Calculated properties

Q: What does r²SCAN give for Hf3Al2B4 (hafnium aluminum boride) (R32)?
A: The volume of the conventional unit cell (hexagonal axes) is 334.8 Å³ and the number of formula units Z is 3.

Task: estimate the r²SCAN result for Ni7Pd2B8 (nickel palladium boride) (C2/m).
Answer: volume of the conventional unit cell (Z = 4) 595.7 Å³

Q: What does PET-OMat-S (machine-learned potential) give for Mo2PtNiSi2 (F-43m)?
A: The volume of the conventional unit cell is 1526 Å³ and the number of formula units Z is 16.

Task: estimate the PBEsol result for aluminium tantalate (P1).
Answer: volume of the conventional unit cell 244.8 Å³ and number of formula units Z 4

Q: What does PBEsol give for Sr2TiGaN (strontium titanium gallium nitride) (P4/mmm)?
A: The volume of the conventional unit cell is 113.5 Å³, the number of formula units Z is 1 and the volume per atom is 22.71 Å³.

Task: estimate the HSE06 result for Lu17Al15O48 (lutetium aluminum oxide) (R-3).
Answer: volume of the conventional unit cell (hexagonal axes, Z = 3) 2750 Å³

Q: What does r2SCAN+rVV10 give for VBSeS3 (P-1)?
A: The volume of the conventional unit cell is 236.8 Å³ and the number of formula units Z is 2.

Q: What does r²SCAN give for MgCd4O5 (magnesium cadmium oxide) (Cm)?
A: The volume of the conventional unit cell is 305.5 Å³ and the number of formula units Z is 2.